DFT results

formula	symmetry	method	result
hexagonal YCuGe	P63mc	MACE-MPA-0 (machine-learned potential)	unit cell volume 115.4 Å³; number of formula units Z 2
rhombohedral Ca4P2ClI	R-3m	mBEEF	unit cell volume (hexagonal axes) 681.5 Å³; number of formula units Z 3
stibnite Sb2S3	-	rev-vdW-DF2	unit cell volume (Z = 4) 484.7 Å³; volume per atom 24.24 Å³
In3GaPSb2As	Pmm2	r2SCAN	unit cell volume 235.9 Å³; number of formula units Z 1
In2PCl	R-3m	PBEsol	unit cell volume (hexagonal axes) 288.6 Å³; number of formula units Z 3
orthorhombic NbW2C2N	Amm2	PET-OMAD-S (machine-learned potential)	unit cell volume (Z = 2) 125.5 Å³
pyrite-type ZnSe2	-	PET-OMat-S (machine-learned potential)	unit cell volume 259.6 Å³; number of formula units Z 4
tetragonal SrAgGe3	I4mm	PBEsol	unit cell volume 214.1 Å³; number of atoms in the cell 10
tetragonal Ru2CoAl	P4/mmm	LDA	unit cell volume (Z = 1) 48.99 Å³
tetragonal Fe4Ni	I4/mmm	PET-OMat-S (machine-learned potential)	unit cell volume 115.6 Å³; number of formula units Z 2
monoclinic Ti2Mo2C3	C2/m	PET-OMat-S (machine-learned potential)	unit cell volume 159.8 Å³; number of formula units Z 2
zinc-blende AlP	F-43m	PET-MAD-S 1.6 (machine-learned potential)	unit cell volume 164.2 Å³; number of atoms in the cell 8
cubic LiTaIr2	Fm-3m	r2SCAN	unit cell volume (Z = 4) 228.8 Å³
tetragonal Mg3IrO5	P-421m	r2SCAN	unit cell volume 715.7 Å³; number of atoms in the cell 72
orthorhombic VTaS4	Pnc2	PBEsol	unit cell volume 208.4 Å³; number of atoms in the cell 12
tetragonal V3W5Cu2	P4mm	r2SCAN	unit cell volume (Z = 1) 143.3 Å³
tetragonal BaLa2W2O3N4	I4/mmm	r2SCAN+rVV10	unit cell volume 330.2 Å³; number of formula units Z 2
Cu2CdSiTe4	Ama2	PBEsol	unit cell volume 877.1 Å³; number of formula units Z 4
tetragonal TaW3V4Ge4	I4mm	MACE-MPA-0 (machine-learned potential)	unit cell volume (24 atoms) 347.6 Å³
monoclinic K2GeSe4	P21/c	r2SCAN+rVV10	unit cell volume 831.6 Å³; number of atoms in the cell 28
monoclinic ordered Mo0.75W0.25O3	Pm	HISS	unit cell volume 220.3 Å³; number of atoms in the cell 16; volume per atom 13.77 Å³
Cu3In2	P-3m1	r2SCAN	unit cell volume (5 atoms) 83.10 Å³; volume per atom 16.62 Å³
rhombohedral BiInSe2S	R3m	HSE06+D3	unit cell volume (hexagonal axes) 369.8 Å³; number of formula units Z 3; volume per atom 24.65 Å³
CrTa4VB6	P2/m	HSE12s	unit cell volume (12 atoms) 131.7 Å³
cubic Rb3BiSe4	I-43m	LDA	unit cell volume 516.7 Å³; number of formula units Z 2; volume per atom 32.29 Å³
tetragonal BiHgOSF	P4/nmm	optB86b-vdW	unit cell volume (10 atoms) 175.9 Å³; volume per atom 17.59 Å³
orthorhombic CdSnAs2	Aem2	LDA	unit cell volume (Z = 8) 872.8 Å³
tetragonal La12Ru3In2	I4/mmm	r2SCAN	unit cell volume (34 atoms) 1080 Å³
trigonal HfSi3C4	P3m1	GFN1-xTB (tight binding)	unit cell volume (16 atoms) 201.4 Å³
orthorhombic SmCrO3	Pnma	r2SCAN	unit cell volume 226.0 Å³; number of formula units Z 4; volume per atom 11.30 Å³
orthorhombic ThTe2	Pnma	r2SCAN	unit cell volume 440.6 Å³; number of atoms in the cell 12
Ti7C6	P-1	r2SCAN	unit cell volume 427.8 Å³; number of formula units Z 3